DFT results

1. trigonal ZnCuO₂ (P3m1, trigonal), +1% uniaxial strain along [1-100]: GGA-PBEsol (remark: doubtful) uniaxial stress (tension positive) 1.000 GPa